r²SCAN+rVV10 gives C<sub>22</sub>H<sub>16</sub>Cd<sub>2</sub>N<sub>6</sub>O<sub>8</sub> (space group #2) a Cd 4d electron count per atom (filled states) of 10, a centre of gravity of the occupied Cd 4d states with respect to the top of the valence band of -7.43 eV, a C 2p electron count per atom (filled states) of 2.4, a centre of gravity of the occupied C 2p states with respect to the top of the valence band of -5.93 eV, an O 2p electron count per atom (filled states) of 4.7 and a centre of gravity of the occupied O 2p states with respect to the top of the valence band of -4.17 eV.
r2SCAN meta-GGA gives Ca<sub>4</sub>Pd<sub>3</sub>Si (space group #25) a Pd 4d electron count per atom (filled states) of 9.6, a barycentre of the filled part of the Pd 4d band referenced to the Fermi energy of -2.91 eV, a Si 3p electron count per atom (filled states) of 3.6 and a barycentre of the filled part of the Si 3p band referenced to the Fermi energy of -2.22 eV.
r2SCAN meta-GGA gives SrRuIrB<sub>2</sub> (space group #119) a Ru 4d electron count per atom (filled states) of 7.4, a barycentre of the filled part of the Ru 4d band referenced to the Fermi energy of -2.90 eV, an Ir 5d electron count per atom (filled states) of 7.9, a barycentre of the filled part of the Ir 5d band referenced to the Fermi energy of -3.75 eV, a B 2p electron count per atom (filled states) of 2.4 and a barycentre of the filled part of the B 2p band referenced to the Fermi energy of -3.97 eV.
r²SCAN+U gives Li<sub>6</sub>NiCo(CO<sub>3</sub>)<sub>2</sub>(PO<sub>4</sub>)<sub>2</sub> (space group #6) a Ni 3d electron count per atom (filled states) of 8.2, a centre of gravity of the occupied Ni 3d states with respect to the top of the valence band of -2.55 eV, a Co 3d electron count per atom (filled states) of 7.2, a centre of gravity of the occupied Co 3d states with respect to the top of the valence band of -2.09 eV, a C 2p electron count per atom (filled states) of 1.4 and a centre of gravity of the occupied C 2p states with respect to the top of the valence band of -6.37 eV.
r2SCAN meta-GGA gives MgCrPd<sub>14</sub> (space group #123) a Cr 3d electron count per atom (filled states) of 4.8, a barycentre of the filled part of the Cr 3d band referenced to the Fermi energy of -1.91 eV, a Pd 4d electron count per atom (filled states) of 9.3 and a barycentre of the filled part of the Pd 4d band referenced to the Fermi energy of -2.58 eV.
r2SCAN meta-GGA predicts that Sc<sub>2</sub>WAl<sub>3</sub> (space group #194) has a Sc 3d electron count per atom (filled states) of 1.7, a barycentre of the filled part of the Sc 3d band referenced to the Fermi energy of -1.52 eV, a W 5d electron count per atom (filled states) of 5.4, a barycentre of the filled part of the W 5d band referenced to the Fermi energy of -1.44 eV, an Al 3p electron count per atom (filled states) of 2.4 and a barycentre of the filled part of the Al 3p band referenced to the Fermi energy of -3.00 eV.
r2SCAN meta-GGA predicts that MnRhAs2 (space group Pmn21) has an As 4p electron count per atom (filled states) of 3.6 and a barycentre of the filled part of the As 4p band referenced to the Fermi energy of -4.21 eV.
r2SCAN meta-GGA predicts that Ba<sub>2</sub>PdIn<sub>3</sub> (space group #8) has an In 5p electron count per atom (filled states) of 2.4 and a barycentre of the filled part of the In 5p band referenced to the Fermi energy of -1.95 eV.
r2SCAN meta-GGA gives NiRh4Ir2Pt2 (space group C2/m) a Ni 3d electron count per atom (filled states) of 8.7, a barycentre of the filled part of the Ni 3d band referenced to the Fermi energy of -2.19 eV, a Rh 4d electron count per atom (filled states) of 8.2, a barycentre of the filled part of the Rh 4d band referenced to the Fermi energy of -3.04 eV, an Ir 5d electron count per atom (filled states) of 7.8 and a barycentre of the filled part of the Ir 5d band referenced to the Fermi energy of -3.81 eV.
r2SCAN meta-GGA predicts that MnPd<sub>4</sub> (space group #87) has a Mn 3d electron count per atom (filled states) of 5.4, a barycentre of the filled part of the Mn 3d band referenced to the Fermi energy of -2.93 eV, a Pd 4d electron count per atom (filled states) of 9.4 and a barycentre of the filled part of the Pd 4d band referenced to the Fermi energy of -2.53 eV.
r²SCAN+rVV10 predicts that Ba4InI2Br (space group P2/m) has an I 5p electron count per atom (filled states) of 5.7, a barycentre of the filled part of the I 5p band referenced to the Fermi energy of -5.27 eV, a Br 4p electron count per atom (filled states) of 5.8 and a barycentre of the filled part of the Br 4p band referenced to the Fermi energy of -5.97 eV.
r²SCAN+rVV10 predicts that Pb<sub>2</sub>ZnCl<sub>6</sub> (space group #15) has a Pb 6s electron count per atom (filled states) of 2.0, a centre of gravity of the occupied Pb 6s states with respect to the top of the valence band of -5.94 eV, a Pb 6p electron count per atom (filled states) of 1.2, a Zn 3d electron count per atom (filled states) of 10, a centre of gravity of the occupied Zn 3d states with respect to the top of the valence band of -5.22 eV and a Cl 3p electron count per atom (filled states) of 5.5.
r2SCAN meta-GGA gives YbFe<sub>2</sub>Al<sub>10</sub> (space group #63) an Yb 5d electron count per atom (filled states) of 2.3, a barycentre of the filled part of the Yb 5d band referenced to the Fermi energy of -3.33 eV, an Yb 4f electron count per atom (filled states) of 13.7, a barycentre of the filled part of the Yb 4f band referenced to the Fermi energy of -0.41 eV, a Fe 3d electron count per atom (filled states) of 7.1 and a barycentre of the filled part of the Fe 3d band referenced to the Fermi energy of -1.67 eV.
r2SCAN meta-GGA gives Ca<sub>2</sub>Pt<sub>2</sub>P (space group #15) a Pt 5d electron count per atom (filled states) of 9.2, a barycentre of the filled part of the Pt 5d band referenced to the Fermi energy of -3.60 eV, a P 3p electron count per atom (filled states) of 4.1 and a barycentre of the filled part of the P 3p band referenced to the Fermi energy of -4.08 eV.
r2SCAN meta-GGA gives Mg<sub>6</sub>InGa<sub>6</sub> (space group #71) a Ga 4p electron count per atom (filled states) of 2.6 and a barycentre of the filled part of the Ga 4p band referenced to the Fermi energy of -3.50 eV.
r²SCAN+U gives hexagonal MnInO<sub>3</sub> (space group #185) an O 2p electron count per atom (filled states) of 5.0 and a centre of gravity of the occupied O 2p states with respect to the top of the valence band of -3.22 eV.